DFT results

r²SCAN predicts that YPtSn [Pnma] has an E_above_hull of 12 meV per atom, a crystal binding energy relative to isolated atoms of 5.52 eV/atom, a DOS(EF) of 0.42 per eV per atom, a band-structure Sommerfeld coefficient γ_band of 2.97 mJ/(mol K²), a ρ_calc of 10.21 g/cm3 and an energy of formation including the spin-orbit interaction of -1.158 eV/atom.

r²SCAN+rVV10 gives Y4RhTe3 [P2/c, #13] an E_above_hull of 24 meV per atom, a crystal binding energy relative to isolated atoms of 5.24 eV/atom, a DOS(EF) of 0.56 per eV per atom, a band-structure Sommerfeld coefficient γ_band of 10.56 mJ/(mol K²), a ρ_calc of 6.17 g/cm3 and an energy of formation including the spin-orbit interaction of -1.392 eV/atom.

r²SCAN predicts that Sr2Ag2Sn3 [C2/m] has an E_above_hull of 122 meV per atom, a crystal binding energy relative to isolated atoms of 3.12 eV/atom, a DOS(EF) of 0.48 per eV per atom, a band-structure Sommerfeld coefficient γ_band of 7.91 mJ/(mol K²), a ρ_calc of 6.47 g/cm3 and an energy of formation including the spin-orbit interaction of -0.392 eV/atom.

r²SCAN gives NbNiPt6 [Fmmm] an E_above_hull of 67 meV per atom, a crystal binding energy relative to isolated atoms of 6.02 eV/atom, a DOS(EF) of 0.72 per eV per atom, a band-structure Sommerfeld coefficient γ_band of 13.68 mJ/(mol K²), a ρ_calc of 18.3 g/cm3 and an energy of formation including the spin-orbit interaction of -0.355 eV/atom.